{"formula": "A-type Lu2O3", "xc": "OFR2", "cell volume V [Å³]": 62.65, "number of atoms in the cell": 5}